- Ba2Au4InBi3 [P-4m2]: r2SCAN+rVV10 size of the In NMR quadrupolar coupling C<sub>Q</sub> 142 MHz, max. NQR freq. (In) 23.6 MHz